At the DFT-r2SCAN level, UTl<sub>4</sub>O<sub>5</sub> (space group I4/m) shows a unit cell volume of 393.4 Å³, a number of formula units Z of 2 and a volume per atom of 19.67 Å³. At the DFT-r2SCAN level, MoVNaO<sub>6</sub> (space group P-1) shows a unit cell volume of 232.0 Å³, a number of atoms in the cell of 18 and a volume per atom of 12.89 Å³. According to DFT-PBEsol, Ac3LuO6 (space group Cm) has a unit cell volume of 336.1 Å³, a number of atoms in the cell of 20 and a volume per atom of 16.80 Å³. At the r2SCAN+rVV10 level, C<sub>6</sub>H<sub>6</sub>Br<sub>2</sub> (space group P3<sub>2</sub>21) shows a unit cell volume (42 atoms) of 532.6 Å³ and a volume per atom of 12.68 Å³.